First-principles data

Within DFT (LDA), trigonal Bi2AlGa (P3m1) is found to have a cell volume V of 125.8 Å³, a number of atoms in the cell of 4 and a volume per atom of 31.44 Å³. Within DFT (LDA), tetragonal SnGe (I-4m2) is found to have a conventional cell volume of 90.31 Å³ and a number of formula units Z of 2. Within r2SCAN+rVV10, trigonal Eu2TlS3 (P-3m1) is found to have a cell volume V of 158.9 Å³ and a number of formula units Z of 1. orthorhombic Cu7Ag2NiPt2 (Pmmm) was studied in EAM (force field), where its volume of the unit cell (Z = 1) equals 155.4 Å³.